Calculated properties

We ran r2SCAN+rVV10 on YAgTa2Te6 (P-1) and found that its crystal density is 7.71 g/cm³, its decomposition energy ΔE_d (compound minus competing phases) is 39 meV/atom, its atomization energy per atom is 4.57 eV per atom and its total density of states (TDOS) at E_F is 0.28 per eV per atom.